When Ta2CdO6 [R3, No. 146] is calculated with r²SCANh, the V/N is 13 Å3/atom.

We ran r²SCAN with spin–orbit coupling on p-type carriers in Ag3CsS2 [C2/m, No. 12] (remark: The undoped crystal's own electrons and holes change the coefficient by 10 μV/K or more up to 10¹⁸ per cm³ at 600 K and up to 10¹⁹ at 900 K, and the second set's often at heavier doping and lower temperature too. Those values, of which some even have their sign reversed, hang on the gap, and on giving electrons and holes the same relaxation time. r2SCAN usually makes a gap too narrow. HSE06 gives these bands a gap of 1.31 eV) and found that its largest ratio of power factor to scattering time at 300 K is 12 ×10¹⁰ W/(m K² s), its largest ratio of power factor to scattering time at 600 K is 24 ×10¹⁰ W/(m K² s) and its largest ratio of power factor to scattering time at 900 K is 34 ×10¹⁰ W/(m K² s).

When a film of NaHoS2(10-14) on Rb2PtS2(001), coincidence cell 3 is calculated with r²SCAN+rVV10, the W_sep is 0.250 J/m2, the shortest interfacial contact distance is 3.26 angstrom and the potential step due to the interface dipole is 0.951 eV.

We ran DFT (r2SCAN) on Zn3Au8 [C2/m, No. 12] and found that its average QTAIM charge of Au is -0.26 e and its average QTAIM charge of Zn is 0.69 e.

We ran DFT (r2SCAN) on In3Ag2PdLa3 [P-62m, No. 189] and found that its shortest Pd–In distance is 2.87 angstrom, its shortest Ag–In distance is 3.01 angstrom and its shortest La–Pd distance is 3.15 angstrom.

When TiZrS2Se2 [P-3m1] is calculated with SCAN+rVV10, the N(E) within ~0.2 eV of E_F is 0.203 states/eV per atom.

When Au2AgLa [Pmmn, No. 59] is calculated with DFT (r2SCAN), the Bader volume averaged over La sites is 20.8 Å³, the Bader volume averaged over Ag sites is 20.2 Å³ and the Bader volume averaged over Au sites is 24.9 Å³.

We ran PBE0 on Ba2CN2BrI [Cm] (at 1.5 GPa) and found that its calculated E_g^dir is 5.826 eV.